First-principles data

According to r2SCAN, YbTh(PO$_{4}$)$_{2}$ [C2, monoclinic] has a calculated direct band gap with SOC of 0.10 eV.

At the r²SCAN+rVV10 level, BiSe$_{2}$ [C2/m, monoclinic] shows a calculated direct band gap with SOC of 0.65 eV.

At the r²SCAN+rVV10 level, HgCdTe$_{2}$ [I$\bar{4}$2d, tetragonal] shows a calculated direct band gap with SOC of 0.09 eV.

According to r²SCAN+rVV10, CsBiHg$_{2}$Br$_{8}$ [P$\bar{1}$, triclinic] has a calculated direct band gap with SOC of 2.44 eV.

At the r2SCAN level, CsTlCO$_{3}$ [C2/m, monoclinic] shows a calculated direct band gap with SOC of 3.44 eV.

According to r²SCAN+rVV10, CePtCl$_{6}$ [C2/m, monoclinic] has a calculated direct band gap with SOC of 0.53 eV.